compound, symmetry, method, result
RuTiBa2O6, P4/mmm, PET-OMat-S (machine-learned potential), cell volume (Z = 1) 131.6 Å³; volume per atom 13.16 Å³
GaCuPdMg, F-43m, HSE12s, cell volume 235.1 Å³; number of atoms in the cell 16; volume per atom 14.69 Å³
Y2AsN, P4/mmm, r2SCAN, cell volume (Z = 1) 80.13 Å³
Cd4Se3Te, R-3m, HISS, cell volume (hexagonal axes) 575.3 Å³; number of formula units Z 3
Al5CuTi2, Cmmm, rev-vdW-DF2, cell volume (16 atoms) 241.8 Å³
Cs4Ga2H8ClF, I4/mmm, PBEsol, cell volume 724.9 Å³; number of formula units Z 2
CdB2O4, I4/m, r²SCAN+D3(BJ), cell volume (Z = 2) 138.7 Å³
IrRuNiBa3O9, P-3m1, r²SCAN+U, cell volume 407.7 Å³; number of formula units Z 2
AsAtO5, Cc, r2SCAN, cell volume (Z = 4) 434.8 Å³
SnFe2Mn, P4/mmm, PBEsol, cell volume (4 atoms) 51.19 Å³
NiVTe2, Pmna, r²SCAN+rVV10, cell volume (16 atoms) 350.2 Å³
In2CdAg3Pd3Pt3, Cmm2, r2SCAN, cell volume (Z = 2) 399.8 Å³